Calculated properties

Crystal & Symmetry & Case & Method & Remark & Result \\
\hline
Na₃PuO₄ & Cmmm, #65 & - & r²SCAN+U & - & energy above hull (E_hull) 8 meV atom⁻¹; ρ 5.86 g/cm^3 \\
Hf₄RuZn₃ & P4/mmm, #123 & 99Ru Mössbauer resonance & r2SCAN & - & isomer shift at Ru nuclei with respect to a metallic Ru absorber -0.02 mm/s; Ru Mössbauer quadrupole coupling constant e²qQ -0.26 mm/s; Vzz(Ru) -3.32 ×10²¹ V/m²; asymmetry parameter of the electric field gradient at Ru 0.00 \\
C16H13FO2S & P-1 & - & HSE06 & - & theoretical direct band gap 3.54 eV; theoretical E_gap with SO coupling 3.51 eV \\
HgP₂ & P6₃/mmc, #194 & p-type carriers & HSE06 + SOC & - & peak τ-scaled power factor σS²/τ at 300 K under the constraint abs(S) ≥ 100 μV K⁻¹ 3.4 ×10¹⁰ W/(m K² s) \\
Zr₅Ti & Amm2, #38 & - & r2SCAN & - & average Zr Bader charge -0.05 e; average Ti Bader charge 0.23 e \\
monoclinic Ga₂O₃ & - & oxygen interstitial & DD-RSH-CAM & - & (+3/+2) CTL above the VBM 1.36 eV; (+3/+2) CTL below the CBM 4.37 eV; (+2/+1) CTL above the VBM 1.41 eV; (+2/+1) CTL below the CBM 4.32 eV; (+1/0) CTL above the VBM 2.33 eV; (+1/0) CTL below the CBM 3.40 eV \\
BaSr5Mg6 & Cmmm & - & r2SCAN & - & imaginary part of the interband dielectric function at 0.5 eV 67; imaginary part of the interband dielectric function at 0.75 eV 27; imaginary part of the interband dielectric function at 1 eV 13; imaginary part of the interband dielectric function at 1.25 eV 8.5; imaginary part of the interband dielectric function at 1.5 eV 9.0; imaginary part of the interband dielectric function at 2 eV 12 \\
largely disordered Mg₃Tl/amorphous Al₂O₃, interfacial oxygen 4.5 nm⁻² & - & - & r2SCAN & a learned potential made the glass; this method failed its lab check & eWF 3.064 eV \\
W2O3I4 & C2/m & - & r²SCAN+rVV10 & - & ΔEf -1.33 eV per atom \\
Cd2GeSiN4 & I-4 & - & r2SCAN & - & ρ 6.40 g/cm^3; decomposition energy (negative if stable) 20 meV atom⁻¹; cohesive energy 4.14 eV per atom \\
AgGaSnTe₄ & I-4, #82 & - & HSE06 + SOC & - & ni at 600 K 1.8e+15 cm⁻³; ni at 900 K 1e+17 cm⁻³ \\
Ti9Re7Ni2 & P-31m & - & r2SCAN & - & ρ 11.66 g/cm^3; decomposition energy (negative if stable) 27 meV atom⁻¹; cohesive energy 6.24 eV per atom; total density of states (TDOS) at EF 0.59 per eV per atom \\
Cu₂B₂SeS₃ & C2, #5 & selenium vacancy, at the chemical potential limit most favorable to the defect & r²SCAN with HSE06 band edges & - & charge-state +2 formation energy (EF at the VB maximum) 1.29 eV; charge-state +1 formation energy (EF at the VB maximum) 2.24 eV; charge-state 0 formation energy (EF at the VB maximum) 2.32 eV; charge-state -1 formation energy (EF at the VB maximum) 3.69 eV; charge-state -2 formation energy (EF at the VB maximum) 5.70 eV \\
Fdd2 PdF4(100) on P4/nmm AgLaOS(001) & - & - & r²SCAN+rVV10 & - & minimum distance across the interface d_min 2.05 Å; interface dipole Δ 5.79 eV \\
K₄CaPu₃O₁₂ & Im-3m, #229 & - & r2SCAN & - & shear modulus 55.2 GPa; modulus of elasticity 140 GPa; Poisson ratio (ν) 0.27; ρ 6.05 g/cm^3; bulk modulus under hydrostatic loading 102 GPa; universal anisotropy 0.65 \\
La₂InSbO₇ & Imma, #74 & - & GW (G0W0 from r²SCAN) & - & theoretical bandgap energy 4.32 eV \\
MgMn₆Nb₄O₁₈ & P3, #143 & - & r²SCAN+U & - & ΔEf -2.54 eV per atom \\
MnPS3 & R-3 & - & r²SCAN+rVV10 & - & Mn RMS displacement per axis at 298 K 0.123 Å; P RMS displacement per axis at 298 K 0.095 Å; S RMS displacement per axis at 298 K 0.108 Å \\
ZrV₄Mo & F-43m, #216 & neutral vanadium vacancy, 24-atom cell, chemical potentials of the pure elements & r2SCAN & - & E_f 2.49 eV \\
Mg2SeI2 & P-3m1 & sheet, 3 layers & rVV10 & - & VBM depth below vacuum 6.23 eV \\
MgSc2HfO6 & R3 & - & HSE06 & - & theoretical direct band gap 6.45 eV; theoretical E_gap with SO coupling 6.34 eV; theoretical direct gap Eg,dir with spin-orbit coupling included 6.41 eV \\
zinc-blende GaSb & - & defect pair of tellurium substituting for antimony and hydrogen in an interstitial position & r2SCAN & the host may rearrange around Te_Sb–H_i(0); the host may rearrange around H_i(-1) & Eb (Te_{Sb}⁺¹ + Hᵢ⁻¹ ⇌ (Te_{Sb}-Hᵢ)⁰, > 0 is attractive) 0.72 eV \\
Rb₂KTlF₄ & P2/m, #10 & - & r2SCAN & - & average Rb Bader charge 0.88 e; average K Bader charge 0.88 e; average Tl Bader charge 0.82 e; average F Bader charge -0.86 e \\
Ga5Sb2AsTe3 & Pmm2 & - & LDA & - & density of electronic states g(E) within roughly 0.4 eV on either side of the Fermi level 0.070 states/eV per atom \\
Cr2Co3Ir3 & Amm2 & - & r2SCAN & - & DOS at the Fermi level (SOC included) 0.77 per eV per atom; binding energy per atom relative to free atoms (SOC included) 5.07 eV per atom \\
VCuZn & Cmme, #67 & - & r2SCAN & - & stiffness coefficient c44 38.5 GPa; stiffness coefficient c55 85.4 GPa; stiffness coefficient c66 49.5 GPa \\
Sr6IrAu & C2/m & - & r²SCAN+rVV10 & - & exfoliation energy normalised by in-plane area 40.2 meV/Å^2; exfoliation energy 268 meV atom⁻¹; monolayer density of states at the Fermi level 0.48 per eV per atom; monolayer WF 2.33 eV; layer height h from lowest to highest nucleus 3.95 Å \\
BaTeF & C2/m, #12 & T = 300 K & r²SCAN+rVV10 & - & frequency at which the normalised accumulated lattice thermal conductivity for 100 nm crystallites reaches 50% 48 1/cm; frequency at which the normalised accumulated lattice thermal conductivity for 100 nm crystallites reaches 90% 98 1/cm \\
MgGaAlTe₂Se₂ & C2, #5 & - & r2SCAN & - & refractive index for light polarized at θ = 68° from z and φ = 0° from x 2.485; refractive index for light polarized at θ = 22° from z and φ = 180° from x 2.520; refractive index nb (E ∥ b) 2.525 \\
Sr2Pd3Cu & P63/mmc & - & r2SCAN & - & average Sr Bader charge 1.30 e; average Pd Bader charge -0.79 e; average Cu Bader charge -0.22 e \\
Mg₃STe₂ & Imm2, #44 & - & MS1 & - & ΔEf -1.13 eV per atom \\
Bi₂CoRhO₆ & P2₁/c, #14 & - & r²SCAN+U & - & magnetic moment 0.20 μ_B/atom \\